Ho5CoSb2 [Pnma, no. 62]
functional: r2SCAN+rVV10
remark: 4f moments left out
log moment slope with log volume: 5.61
hydrostatic bulk modulus: 66.8 GPa

La2FeCoGe2C [Cm, no. 8]
functional: DFT-r2SCAN
log moment slope with log volume: 1.77
hydrostatic bulk modulus: 81.2 GPa

MoFe5 [F-43m, no. 216]
functional: DFT-r2SCAN
log moment slope with log volume: 1.22
hydrostatic bulk modulus: 150 GPa

Sc5Mg4Al [P4/mmm, no. 123]
functional: DFT-r2SCAN
log moment slope with log volume: 1.14
hydrostatic bulk modulus: 56.0 GPa

Y3O [R-3c, no. 167]
functional: DFT-r2SCAN
log moment slope with log volume: 0.45
hydrostatic bulk modulus: 70.6 GPa

Cu3MgCr4O12 [Im-3, no. 204]
functional: r2SCAN+U
log moment slope with log volume: 0.57
hydrostatic bulk modulus: 227 GPa

AgCu2CoF8 [P1, no. 1]
functional: r2SCAN+U+rVV10
log moment slope with log volume: -0.04
hydrostatic bulk modulus: 61.6 GPa

Sr2MgRuO6 [C2/m]
functional: DFT-r2SCAN
log moment slope with log volume: 0.07
hydrostatic bulk modulus: 143 GPa

V12CrSn3 [Pmmm]
functional: DFT-r2SCAN
log moment slope with log volume: 7.87
hydrostatic bulk modulus: 128 GPa

Y6Al3O [Cmc2_1, no. 36]
functional: DFT-r2SCAN
log moment slope with log volume: 1.80
hydrostatic bulk modulus: 58.1 GPa

Ti5AgZn4 [P4/mmm]
functional: DFT-r2SCAN
log moment slope with log volume: 0.93
hydrostatic bulk modulus: 116 GPa